DFT (r2SCAN) predicts that ZrGeF6 (Fm-3m) has an E_f of -3.23 eV atom⁻¹.